DFT results

strontium copper tin antimonide Sr₂Cu₄SnSb₃ (P4̄m2)
functional: r2SCAN meta-GGA
remark: metallic, and in good metals electrons carry most of the heat
longitudinal acoustic velocity: 3.84 km s⁻¹
transverse speed of sound: 1.92 km s⁻¹
Debye-averaged speed of sound: 2.15 km s⁻¹
Debye characteristic temperature: 228 K
κ_L,min: 0.54 W/(m·K)

ZrTiN (C2/m)
functional: r2SCAN meta-GGA
remark: metallic, and in good metals electrons carry most of the heat
longitudinal acoustic velocity: 6.71 km s⁻¹
transverse speed of sound: 3.57 km s⁻¹
Debye-averaged speed of sound: 3.99 km s⁻¹
Debye characteristic temperature: 488 K
κ_L,min: 1.3 W/(m·K)